r2SCAN+rVV10 predicts that monoclinic UCl2F2 (C2/m) has a U 6d electron count per atom (filled states) of 1.3, a normalized first moment of the occupied U 6d projected density of states about the VBM of -4.96 eV, a U 5f electron count per atom (filled states) of 2.7, a normalized first moment of the occupied U 5f projected density of states about the VBM of -1.14 eV, a Cl 3p electron count per atom (filled states) of 5.3 and a normalized first moment of the occupied Cl 3p projected density of states about the VBM of -3.21 eV.
Meep, on r2SCAN+rVV10 with the gap of HSE06 gives trigonal MgTa2S4 (P-3m1) a WGP extinction ratio at 365 nm of 21.8 dB and a wire-grid transmittance T at λ = 365 nm of 69 %.